Calculated properties

According to r²SCAN, post-perovskite calcium iridate has a size of the spin moment per iridium atom with spin-orbit interaction included of 0.36 Bohr magnetons. At the r²SCAN level, Ba2SrNpO6 (P2_1/c, no. 14) shows a size of the spin moment per neptunium atom with spin-orbit interaction included of 0.95 Bohr magnetons. At the r²SCAN level, Ba2AmOsO6 (Fm-3m, no. 225) shows a size of the spin moment per americium atom with spin-orbit interaction included of 4.80 Bohr magnetons, a size of the spin moment per osmium atom with spin-orbit interaction included of 1.17 Bohr magnetons and a total spin magnetic moment with spin-orbit coupling of 2.93 μB per formula unit. According to r2SCAN+rVV10, NpBr3·6H2O (P2/c, no. 13) has a size of the spin moment per neptunium atom with spin-orbit interaction included of 3.39 Bohr magnetons.